Computed values

PBEsol predicts that Au<sub>6</sub>Mn<sub>5</sub> (Immm) (at 16 GPa) has a d<sub>max</sub> from Au to its first coordination shell of 2.784 Å and a (V − V<sub>0</sub>)/V<sub>0</sub> of -9.228 %.